First-principles data

r2SCAN predicts that CrPd5Cu2 [Pbam] has a mean Bader basin volume (Cr) of 10.3 Å³, a mean Bader basin volume (Pd) of 15.8 Å³ and a mean Bader basin volume (Cu) of 11.4 Å³.
r2SCAN predicts that MgRh3Si7 [R-3c] has a mean Bader basin volume (Mg) of 6.0 Å³, a mean Bader basin volume (Rh) of 20.1 Å³ and a mean Bader basin volume (Si) of 13.5 Å³.
r2SCAN+rVV10 predicts that Y3SnSe6 [Cmc21] has a mean Bader basin volume (Y) of 15.4 Å³, a mean Bader basin volume (Sn) of 22.8 Å³ and a mean Bader basin volume (Se) of 32.6 Å³.
r2SCAN predicts that Mg3P2 [R-3c] has a mean Bader basin volume (Mg) of 6.8 Å³ and a mean Bader basin volume (P) of 41.7 Å³.
r2SCAN+rVV10 gives Ag3SiSe4 [I-42m] a mean Bader basin volume (Ag) of 22.8 Å³, a mean Bader basin volume (Si) of 8.7 Å³ and a mean Bader basin volume (Se) of 29.9 Å³.
r2SCAN gives Ti3MnRh2Al3 [P-62m] a mean Bader basin volume (Ti) of 10.5 Å³, a mean Bader basin volume (Mn) of 18.9 Å³, a mean Bader basin volume (Rh) of 24.9 Å³ and a mean Bader basin volume (Al) of 10.3 Å³.
r2SCAN gives TlSc(CO3)2 [C2/c] a mean Bader basin volume (Tl) of 27.8 Å³, a mean Bader basin volume (Sc) of 8.5 Å³, a mean Bader basin volume (C) of 3.1 Å³ and a mean Bader basin volume (O) of 14.9 Å³.
r2SCAN gives LaZrTiIr2 [I-4m2] a mean Bader basin volume (La) of 22.6 Å³, a mean Bader basin volume (Zr) of 14.6 Å³, a mean Bader basin volume (Ti) of 11.5 Å³ and a mean Bader basin volume (Ir) of 29.4 Å³.
r2SCAN+rVV10 predicts that Ca4AsAt5 [C2/m] has a mean Bader basin volume (Ca) of 15.0 Å³, a mean Bader basin volume (As) of 44.3 Å³ and a mean Bader basin volume (At) of 54.6 Å³.
r2SCAN gives Y2FeRh2Ir2B4 [Fmmm] a mean Bader basin volume (Y) of 13.9 Å³, a mean Bader basin volume (Fe) of 12.4 Å³, a mean Bader basin volume (Rh) of 16.1 Å³, a mean Bader basin volume (Ir) of 18.4 Å³ and a mean Bader basin volume (B) of 8.6 Å³.
r2SCAN gives Ta2NbMn9 [P1] a mean Bader basin volume (Ta) of 16.2 Å³, a mean Bader basin volume (Nb) of 16.0 Å³ and a mean Bader basin volume (Mn) of 13.4 Å³.
r2SCAN predicts that La6MgCo3 [Cmc21] has a mean Bader basin volume (La) of 28.2 Å³, a mean Bader basin volume (Mg) of 23.6 Å³ and a mean Bader basin volume (Co) of 27.2 Å³.